First-principles data

Crystal; Symmetry; Theory; Remark; Result
a-Ge₈Se₅₈Si₃₄; -; r2SCAN+rVV10; "a learned potential made the glass; its conductivities tend to be high"; "Cahill-Pohl minimum thermal conductivity at 300 K 0.34 W/(m K); Cahill-Pohl minimum thermal conductivity at high temperature 0.34 W/(m K); longitudinal speed of sound 2.74 km/s; transverse speed of sound 1.54 km/s"
Nb₆GaAs; Pm-3, #200; r2SCAN+rVV10; -; net magnetic moment 0.00 μB per atom